r²SCAN+D3(BJ)-ATM gives Cu2AgZn (space group P4/mmm) a cell volume (Z = 1) of 53.15 Å³.

EAM (force field) gives NiCu3 (space group Cmmm, No. 65) a unit-cell volume of 94.90 Å³, a number of atoms in the cell of 8 and a volume per atom of 11.86 Å³.

DFT-r2SCAN gives Ga4SnAs2Se (space group I-42m, No. 121) a cell volume (Z = 2) of 396.5 Å³.

vdW-DF-C09 gives MgBi2O6 (space group P-31m) a unit cell volume of 119.2 Å³ and a number of atoms in the cell of 9.

DFT-PBE gives Sr4Zr2SnPbO12 (space group P4/m) a volume of the conventional unit cell (20 atoms) of 286.4 Å³.

DFT-PBEsol predicts that BaS3 (space group Aea2) has a volume of the conventional unit cell of 432.8 Å³, a number of atoms in the cell of 16 and a volume per atom of 27.05 Å³.

DFT-PBEsol predicts that Ru2GeSi (space group P21, No. 4) has a unit-cell volume of 108.0 Å³ and a number of atoms in the cell of 8.

rVV10 predicts that W3MoSe2Te6 (space group P3m1, No. 156) has a conventional cell volume (12 atoms) of 302.4 Å³ and a volume per atom of 25.20 Å³.

DFT-PBE predicts that In2GaAlN4 (space group Cm, No. 8) has a unit-cell volume of 215.8 Å³ and a number of formula units Z of 2.

SevenNet-0 (machine-learned potential) gives Sn7Si (space group P3m1, No. 156) a cell volume of 273.3 Å³ and a number of formula units Z of 1.

rigid-ion Morse (force field) predicts that MgZn2O3 (space group P3m1, No. 156) has a conventional cell volume (Z = 1) of 70.82 Å³ and a volume per atom of 11.80 Å³.

revPBE+D3 predicts that 3R-cuprous chromite has a unit cell volume (hexagonal axes, Z = 3) of 128.4 Å³.

DFT-r2SCAN gives IrAuZn2 (space group Cmmm) a unit cell volume of 115.5 Å³, a number of formula units Z of 2 and a volume per atom of 14.44 Å³.

SevenNet-0 (machine-learned potential) predicts that InAgSi2O6 (space group I-42m, No. 121) has a unit-cell volume (20 atoms) of 187.8 Å³.

r²SCAN+rVV10 predicts that In3Bi (space group Pm-3m, No. 221) has a cell volume V (Z = 1) of 110.8 Å³.

PET-MAD-S 1.6 (machine-learned potential) gives ZrSi4C5 (space group P3m1) a volume of the conventional unit cell (Z = 1) of 115.0 Å³.

DFT-r2SCAN predicts that iridium diboride (space group Pmmn, No. 59) has a cell volume V of 57.12 Å³ and a number of formula units Z of 2.

DFT-PBE gives K2Au (space group Fm-3m, No. 225) a cell volume of 526.7 Å³, a number of formula units Z of 4 and a volume per atom of 43.89 Å³.

DFT-r2SCAN predicts that LaMgCu2 (space group P63/mmc, No. 194) has a unit cell volume (8 atoms) of 166.9 Å³.

DFT-PBEsol predicts that Cs2K2Zn4Sb3P (space group Cm, No. 8) has a cell volume V of 746.8 Å³ and a number of atoms in the cell of 24.

r²SCAN+rVV10 gives MnGa2 (space group P4/mmm, No. 123) a conventional cell volume (Z = 1) of 44.37 Å³.

vdW-DF2 gives CdHfO3 (space group R3c) a unit-cell volume (hexagonal axes, Z = 6) of 412.9 Å³.

DFT-PBE gives PZT 50/50 (space group Pmm2, No. 25) a conventional cell volume (10 atoms) of 143.2 Å³ and a volume per atom of 14.32 Å³.

DFT-PBEsol predicts that MgCdTe2 (space group P-4m2, No. 115) has a conventional cell volume of 135.2 Å³ and a number of formula units Z of 1.

DFT-PBE gives Sr3Ru2SnO9 (space group P4/mmm, No. 123) a unit cell volume of 195.0 Å³ and a number of formula units Z of 1.

DFT-r2SCAN predicts that Zr3O2 (space group Ama2, No. 40) has a cell volume (20 atoms) of 303.2 Å³.

DFT-HSE06 predicts that BaGa4Si3 (space group P4/mmm) has a volume of the conventional unit cell of 163.5 Å³ and a number of formula units Z of 1.

DFT-r2SCAN predicts that vanadium monoboride (space group P21/m, No. 11) has a unit cell volume (Z = 2) of 35.96 Å³ and a volume per atom of 8.990 Å³.

r²SCAN+D3(BJ) gives Hg2Ga2Se3Te (space group R3m, No. 160) a cell volume V (hexagonal axes) of 702.9 Å³ and a number of atoms in the cell of 24.

HSE06+D3(BJ) gives HfSnS2Se2 (space group Cm, No. 8) a unit cell volume of 277.8 Å³ and a number of atoms in the cell of 12.

MACE-MPA-0 (machine-learned potential) predicts that HfTaGe (space group I4/mmm, No. 139) has a cell volume V of 220.9 Å³ and a number of atoms in the cell of 12.

r²SCAN+rVV10 gives NaTl4O2I (space group C2/c, No. 15) a volume of the unit cell (32 atoms) of 846.1 Å³.